Calculated properties

According to r²SCAN, Ba2LaO3 [Immm] has a shortest La–O distance of 2.49 angstrom and a shortest Ba–O distance of 2.70 angstrom.
At the r²SCAN level, Sr2MgAg3Zn4 [P-4m2] shows a shortest Ag–Zn distance of 2.64 angstrom, a shortest Mg–Zn distance of 2.75 angstrom and a shortest Sr–Ag distance of 3.34 angstrom.
According to r²SCAN, wolframite-type MgWO4 [P2/c] has a shortest W–O distance of 1.79 angstrom and a shortest Mg–O distance of 2.05 angstrom.
At the r²SCAN level, Gd3NbO7 [P-1] shows a shortest Nb–O distance of 1.97 angstrom and a shortest Gd–O distance of 2.22 angstrom.
According to r²SCAN, Sr2Pd3Al4Ge [P-4m2] has a shortest Pd–Al distance of 2.54 angstrom, a shortest Al–Ge distance of 2.60 angstrom and a shortest Sr–Al distance of 3.33 angstrom.
At the r²SCAN level, ScPO4 [Cmcm] shows a shortest P–O distance of 1.51 angstrom and a shortest Sc–O distance of 2.03 angstrom.
At the r2SCAN+rVV10 level, SrCaN [R3m] shows a shortest Ca–N distance of 2.45 angstrom and a shortest Sr–N distance of 2.56 angstrom.
At the r2SCAN+U+rVV10 level, AgMnCl4 [C2/c] shows a shortest Mn–Cl distance of 2.31 angstrom and a shortest Ag–Cl distance of 2.66 angstrom.
At the r²SCAN level, Ba2Pd4SnAs3 [P-4m2] shows a shortest Pd–As distance of 2.60 angstrom, a shortest Pd–Sn distance of 2.67 angstrom and a shortest Ba–Pd distance of 3.41 angstrom.
At the r²SCAN level, NiZr6N3 [P21/m] shows a shortest Zr–N distance of 2.22 angstrom and a shortest Ni–Zr distance of 2.51 angstrom.
According to r2SCAN+U, Rb2NpO2Br4 [C2/m] has a shortest Np–O distance of 1.74 angstrom, a shortest Np–Br distance of 2.83 angstrom and a shortest Rb–Br distance of 3.54 angstrom.
According to r2SCAN+U, La3VO5(OH)3 [P21/m] has a shortest O–H distance of 0.96 angstrom, a shortest V–O distance of 1.70 angstrom and a shortest La–O distance of 2.38 angstrom.